First-principles data

Compound; Space group; Theory; Remark; Result
cubic AgSe₈Y₅; F-43m; r²SCAN and r²SCAN+rVV10; signs depend on the cell's orientation; electrons' part of the Pockels coefficient (r41) -0.99 pm/V
tetragonal AsLaNi; I4₁md; r²SCAN; -; "mean Bader charge (La) 1.54 e; mean Bader charge (Ni) -0.40 e; mean Bader charge (As) -1.14 e"